DFT results

* AlCuPt2 (space group #123), lithium substituting for aluminum, 12.5% Li: HSE06 electronic DOS in a window of about ±0.4 eV centered on the Fermi energy 0.182 states/eV per atom
* SnMnSe3 (space group #11): r²SCAN+rVV10 per-atom electron population of the occupied Mn(3d) states 5.3, mean energy of the filled manganese 3d states measured from the Fermi level -3.31 eV, per-atom electron population of the occupied Sn(5s) states 1.4, mean energy of the filled tin 5s states measured from the Fermi level -7.39 eV, per-atom electron population of the occupied Sn(5p) states 2.0, per-atom electron population of the occupied Se(4p) states 4.6
* Fm-3m Ni(111) on P-3m1 CaMg2As2(0001): r²SCAN+rVV10 shortest nearest-neighbour distance across the interface 2.51 Å, interface dipole potential step ΔV 2.30 eV
* hexagonal Al4SiC4: r²SCAN with spin–orbit coupling carrier concentration n = p in the undoped material at 900 K 2.3e+16 cm⁻³